CaMg<sub>2</sub>Rh<sub>2</sub> (space group P4/mbm) was studied in r2SCAN, where its volume-normalized absorption cross section of a small nanosphere in water (400–700 nm) equals 19 μm²/μm³ and its volume-normalized absorption cross section of a small nanosphere in water (700–1350 nm) equals 7.1 μm²/μm³. Y3Ag3Zn8 (space group Immm) was studied in r2SCAN, where its volume-normalized absorption cross section of a small nanosphere in water (400–700 nm) equals 24 μm²/μm³ and its volume-normalized absorption cross section of a small nanosphere in water (700–1350 nm) equals 3.7 μm²/μm³. Within r2SCAN, DyNiP (space group P63/mmc) is found to have a volume-normalized absorption cross section of a small nanosphere in water (400–700 nm) of 21 μm²/μm³ and a volume-normalized absorption cross section of a small nanosphere in water (700–1350 nm) of 7.0 μm²/μm³. Mg<sub>2</sub>AgZn<sub>3</sub> (space group R-3m) was studied in r2SCAN, where its volume-normalized absorption cross section of a small nanosphere in water (400–700 nm) equals 8.3 μm²/μm³ and its volume-normalized absorption cross section of a small nanosphere in water (700–1350 nm) equals 2.6 μm²/μm³. Within r2SCAN, Ta2VRh (space group Ama2) is found to have a volume-normalized absorption cross section of a small nanosphere in water (400–700 nm) of 11 μm²/μm³ and a volume-normalized absorption cross section of a small nanosphere in water (700–1350 nm) of 2.8 μm²/μm³. TiAs2 (space group C2/m) was studied in r2SCAN, where its volume-normalized absorption cross section of a small nanosphere in water (400–700 nm) equals 10 μm²/μm³ and its volume-normalized absorption cross section of a small nanosphere in water (700–1350 nm) equals 4.5 μm²/μm³. Within r2SCAN, Zr2Pt4Al3 (space group Cmce) is found to have a volume-normalized absorption cross section of a small nanosphere in water (400–700 nm) of 15 μm²/μm³ and a volume-normalized absorption cross section of a small nanosphere in water (700–1350 nm) of 4.5 μm²/μm³. Within r2SCAN, Y2Cu4Ga3Al (space group P-4m2) is found to have a volume-normalized absorption cross section of a small nanosphere in water (400–700 nm) of 25 μm²/μm³ and a volume-normalized absorption cross section of a small nanosphere in water (700–1350 nm) of 4.4 μm²/μm³. Within r2SCAN, V2Mo5 (space group C2/m) is found to have a volume-normalized absorption cross section of a small nanosphere in water (400–700 nm) of 9.9 μm²/μm³ and a volume-normalized absorption cross section of a small nanosphere in water (700–1350 nm) of 3.8 μm²/μm³. Within r2SCAN, YMg<sub>5</sub>Ag<sub>6</sub> (space group P2/m) is found to have a volume-normalized absorption cross section of a small nanosphere in water (400–700 nm) of 17 μm²/μm³ and a volume-normalized absorption cross section of a small nanosphere in water (700–1350 nm) of 2.8 μm²/μm³. Within r2SCAN, Ir2CuZn3 (space group Cmmm) is found to have a volume-normalized absorption cross section of a small nanosphere in water (400–700 nm) of 17 μm²/μm³ and a volume-normalized absorption cross section of a small nanosphere in water (700–1350 nm) of 4.8 μm²/μm³. Sr<sub>2</sub>Mg<sub>6</sub>Si<sub>3</sub> (space group P-62m) was studied in r2SCAN, where its volume-normalized absorption cross section of a small nanosphere in water (400–700 nm) equals 12 μm²/μm³ and its volume-normalized absorption cross section of a small nanosphere in water (700–1350 nm) equals 4.5 μm²/μm³. PrGa (space group Cmcm) was studied in r2SCAN, where its volume-normalized absorption cross section of a small nanosphere in water (400–700 nm) equals 16 μm²/μm³ and its volume-normalized absorption cross section of a small nanosphere in water (700–1350 nm) equals 7.2 μm²/μm³. Within r2SCAN, Pt3B (space group Imm2) is found to have a volume-normalized absorption cross section of a small nanosphere in water (400–700 nm) of 20 μm²/μm³ and a volume-normalized absorption cross section of a small nanosphere in water (700–1350 nm) of 4.1 μm²/μm³. Ta<sub>2</sub>AgAl<sub>3</sub> (space group P6<sub>3</sub>/mmc) was studied in r2SCAN, where its volume-normalized absorption cross section of a small nanosphere in water (400–700 nm) equals 12 μm²/μm³ and its volume-normalized absorption cross section of a small nanosphere in water (700–1350 nm) equals 4.5 μm²/μm³. Within r2SCAN, La<sub>2</sub>Ir<sub>5</sub>Si<sub>4</sub> (space group Fmmm) is found to have a volume-normalized absorption cross section of a small nanosphere in water (400–700 nm) of 18 μm²/μm³ and a volume-normalized absorption cross section of a small nanosphere in water (700–1350 nm) of 4.6 μm²/μm³. Hf2V3Ir (space group R-3m) was studied in r2SCAN, where its volume-normalized absorption cross section of a small nanosphere in water (400–700 nm) equals 12 μm²/μm³ and its volume-normalized absorption cross section of a small nanosphere in water (700–1350 nm) equals 2.8 μm²/μm³. NiZn<sub>3</sub> (space group Pm-3m) was studied in r2SCAN, where its volume-normalized absorption cross section of a small nanosphere in water (400–700 nm) equals 14 μm²/μm³ and its volume-normalized absorption cross section of a small nanosphere in water (700–1350 nm) equals 6.6 μm²/μm³. VCrMn<sub>2</sub> (space group P4/mmm) was studied in r2SCAN, where its volume-normalized absorption cross section of a small nanosphere in water (400–700 nm) equals 12 μm²/μm³ and its volume-normalized absorption cross section of a small nanosphere in water (700–1350 nm) equals 7.0 μm²/μm³. Hf<sub>2</sub>V<sub>3</sub>Mn (space group R-3m) was studied in r2SCAN, where its volume-normalized absorption cross section of a small nanosphere in water (400–700 nm) equals 13 μm²/μm³ and its volume-normalized absorption cross section of a small nanosphere in water (700–1350 nm) equals 3.6 μm²/μm³. V<sub>2</sub>RhIr (space group Amm2) was studied in r2SCAN, where its volume-normalized absorption cross section of a small nanosphere in water (400–700 nm) equals 6.5 μm²/μm³ and its volume-normalized absorption cross section of a small nanosphere in water (700–1350 nm) equals 2.2 μm²/μm³. Within r2SCAN, Ca3Au9Zn2 (space group Immm) is found to have a volume-normalized absorption cross section of a small nanosphere in water (400–700 nm) of 28 μm²/μm³ and a volume-normalized absorption cross section of a small nanosphere in water (700–1350 nm) of 4.3 μm²/μm³. Sr<sub>2</sub>ZnSi (space group Amm2) was studied in r2SCAN, where its volume-normalized absorption cross section of a small nanosphere in water (400–700 nm) equals 21 μm²/μm³ and its volume-normalized absorption cross section of a small nanosphere in water (700–1350 nm) equals 6.9 μm²/μm³. Within r2SCAN, PdGa (space group P213) is found to have a volume-normalized absorption cross section of a small nanosphere in water (400–700 nm) of 15 μm²/μm³ and a volume-normalized absorption cross section of a small nanosphere in water (700–1350 nm) of 6.1 μm²/μm³. CaMg2 (space group I4/mmm) was studied in r2SCAN, where its volume-normalized absorption cross section of a small nanosphere in water (400–700 nm) equals 20 μm²/μm³ and its volume-normalized absorption cross section of a small nanosphere in water (700–1350 nm) equals 3.9 μm²/μm³. Within r2SCAN, PdGeTe (space group Pca21) is found to have a volume-normalized absorption cross section of a small nanosphere in water (400–700 nm) of 9.7 μm²/μm³ and a volume-normalized absorption cross section of a small nanosphere in water (700–1350 nm) of 2.5 μm²/μm³. Within r2SCAN, TbAu2Al2 (space group P4/nmm, tetragonal) is found to have a volume-normalized absorption cross section of a small nanosphere in water (400–700 nm) of 23 μm²/μm³ and a volume-normalized absorption cross section of a small nanosphere in water (700–1350 nm) of 5.5 μm²/μm³. Y<sub>3</sub>Ag<sub>2</sub>Au (space group P4/mmm) was studied in r2SCAN, where its volume-normalized absorption cross section of a small nanosphere in water (400–700 nm) equals 34 μm²/μm³ and its volume-normalized absorption cross section of a small nanosphere in water (700–1350 nm) equals 6.9 μm²/μm³. YGaGe (space group Cc) was studied in r2SCAN, where its volume-normalized absorption cross section of a small nanosphere in water (400–700 nm) equals 13 μm²/μm³ and its volume-normalized absorption cross section of a small nanosphere in water (700–1350 nm) equals 4.6 μm²/μm³. Sc<sub>6</sub>CuSn<sub>2</sub> (space group P-62m) was studied in r2SCAN, where its volume-normalized absorption cross section of a small nanosphere in water (400–700 nm) equals 19 μm²/μm³ and its volume-normalized absorption cross section of a small nanosphere in water (700–1350 nm) equals 6.6 μm²/μm³. Within r2SCAN, La3Ga (space group P21/m) is found to have a volume-normalized absorption cross section of a small nanosphere in water (400–700 nm) of 14 μm²/μm³ and a volume-normalized absorption cross section of a small nanosphere in water (700–1350 nm) of 3.8 μm²/μm³. Within r2SCAN, CaSc<sub>5</sub>S<sub>6</sub> (space group C2/m) is found to have a volume-normalized absorption cross section of a small nanosphere in water (400–700 nm) of 47 μm²/μm³ and a volume-normalized absorption cross section of a small nanosphere in water (700–1350 nm) of 6.7 μm²/μm³.